PET-MAD-S 1.6 (machine-learned potential) gives Ru2CuAl [P4mm, tetragonal] a C44 of 166.7 GPa, a Hill-averaged Poisson ratio of 0.277, a polycrystalline P-wave velocity of 5.982 km s⁻¹, a transverse wave speed c_T in a polycrystalline solid of 3.324 km s⁻¹ and a Θ_D (elastic) of 468.2 K. PET-MAD-S 1.6 (machine-learned potential) gives Nb2MoPd [P4/mmm, tetragonal] a C44 of 60.31 GPa, a Hill-averaged Poisson ratio of 0.359, a polycrystalline P-wave velocity of 5.187 km s⁻¹, a transverse wave speed c_T in a polycrystalline solid of 2.434 km s⁻¹ and a Θ_D (elastic) of 319.2 K. SevenNet-0 (machine-learned potential) gives CoIr3Sb4S4 [R3, rhombohedral] a C44 of 37.40 GPa, a Hill-averaged Poisson ratio of 0.361, a polycrystalline P-wave velocity of 4.207 km s⁻¹, a transverse wave speed c_T in a polycrystalline solid of 1.959 km s⁻¹ and a Θ_D (elastic) of 248.7 K. PET-OMAD-S+D3(BJ) (machine-learned potential) gives CaSbAsO6 [P312, trigonal] a C44 of 52.12 GPa, a Hill-averaged Poisson ratio of 0.276, a polycrystalline P-wave velocity of 6.305 km s⁻¹, a transverse wave speed c_T in a polycrystalline solid of 3.506 km s⁻¹ and a Θ_D (elastic) of 503.7 K. PET-MAD-S 1.6 (machine-learned potential) gives Nb2Mo2CN3 [P3m1, trigonal] a C44 of 203.1 GPa, a Hill-averaged Poisson ratio of 0.217, a polycrystalline P-wave velocity of 7.725 km s⁻¹, a transverse wave speed c_T in a polycrystalline solid of 4.644 km s⁻¹ and a Θ_D (elastic) of 696.8 K. PET-OMat-S (machine-learned potential) gives ScTi3Sb2P2 [P3m1, trigonal] a C44 of 93.46 GPa, a Hill-averaged Poisson ratio of 0.258, a polycrystalline P-wave velocity of 5.818 km s⁻¹, a transverse wave speed c_T in a polycrystalline solid of 3.324 km s⁻¹ and a Θ_D (elastic) of 412.7 K. MACE-MPA-0 (machine-learned potential) predicts that Sr2PtPd3 [R-3m, rhombohedral] has a C44 of 34.43 GPa, a Hill-averaged Poisson ratio of 0.287, a polycrystalline P-wave velocity of 3.696 km s⁻¹, a transverse wave speed c_T in a polycrystalline solid of 2.019 km s⁻¹ and a Θ_D (elastic) of 243.9 K. PET-OMAD-S (machine-learned potential) gives Sn4Ge3Pb3 [R3m, rhombohedral] a C44 of 13.54 GPa, a maximum phonon frequency at Γ (simulation cell) of 205.7 cm-1, a Hill-averaged Poisson ratio of 0.326, a polycrystalline P-wave velocity of 3.034 km s⁻¹, a transverse wave speed c_T in a polycrystalline solid of 1.542 km s⁻¹ and a Θ_D (elastic) of 160.6 K.